Crystal & Space group & Method & Remark & Result \\
\hline
orthorhombic CdZnGe$_4$O$_{10}$ & Amm2 & LDA & doubtful: it relaxed to a cell whose proportions differ from the given one's by over 8% & unit cell volume 349.8 Å³; number of atoms in the cell 32; volume per atom 10.93 Å³ \\
hexagonal KZnP & P6$_3$/mmc & r²SCAN & - & cell volume (6 atoms) 144.7 Å³ \\
tetragonal Sr$_2$CaPt$_4$Zn$_3$ & P-4m2 & r²SCAN & - & volume of the unit cell (Z = 1) 208.9 Å³ \\
tetragonal aluminum antimonide & P4/mmm & PET-MAD-S 1.6 (machine-learned potential) & - & volume of the unit cell 142.8 Å³; number of formula units Z 3 \\
tetragonal CoPt$_7$Si$_2$ & I4/mmm & SCAN & doubtful: the cell isn't fully relaxed & unit cell volume 293.0 Å³; number of formula units Z 2 \\
GePb9 & R3m & PBEsol & - & cell volume V (hexagonal axes, Z = 3) 1178 Å³; volume per atom 39.28 Å³ \\
monoclinic Li$_4$FeIrO$_6$ & C2 & r2SCAN+U & - & unit cell volume (Z = 2) 215.3 Å³ \\
monoclinic Sr6SeTeS4 & C2 & PET-OMat-S (machine-learned potential) & - & cell volume 722.1 Å³; number of atoms in the cell 24 \\